Computed values

## Ba₂Bi [I4/mmm]
GGA-PBEsol results
volume of the conventional unit cell (12 atoms): 515.3 Å³

## berndtite (SnS₂) [P3̄m1]
PBEsol+D3 results
cell volume: 65.17 Å³
number of atoms in the cell: 3

## Ge₆SSeTe₄ [P3̄m1]
GGA-PBEsol results
volume of the unit cell: 286.3 Å³
number of atoms in the cell: 12
volume per atom: 23.86 Å³

## MgHg₂Be₂Se₅ [I4̄m2]
r²SCAN results
volume of the unit cell: 469.8 Å³
number of atoms in the cell: 20

## Cs₂TiCl₄IBr [I4mm]
GGA-PBEsol results
unit-cell volume (18 atoms): 579.1 Å³

## ThPt₆B₂ [C2/m]
r²SCAN results
unit cell volume (Z = 2): 284.0 Å³

## NiPdIO₆ [P4₂nm]
r²SCAN results
cell volume (18 atoms): 198.2 Å³

## 4H-ZnS [P63mc]
Stillinger-Weber (force field) results
unit-cell volume: 158.0 Å³
number of atoms in the cell: 8
volume per atom: 19.75 Å³

## Pd₅Cu₃ [Cmmm]
r2SCAN+rVV10 results
cell volume V: 216.6 Å³
number of atoms in the cell: 16

## InSiSe₃ [P3̄1m]
r2SCAN+rVV10 results
volume of the conventional unit cell: 249.8 Å³
number of formula units Z: 2

## V₃Co₂NiSi₃ [P3m1]
DFT-LDA results
conventional cell volume: 115.3 Å³
number of atoms in the cell: 9

## Pb₂SeTe [P3m1]
GGA-PBE results
cell volume V: 163.5 Å³
number of formula units Z: 1

## NaZn3GaS5 [P212121]
r2SCAN+rVV10 results
unit cell volume (Z = 4): 784.8 Å³

## Pd4Se [P-421c]
r²SCAN results
volume of the conventional unit cell (10 atoms): 158.2 Å³
volume per atom: 15.82 Å³

## Ac₂La₄O₈IBr [I4/mmm]
HSE results
volume of the unit cell: 684.1 Å³
number of formula units Z: 2

## In₅GaN₆ [Pmm2]
GGA-PBE results
cell volume V (Z = 1): 183.6 Å³
volume per atom: 15.30 Å³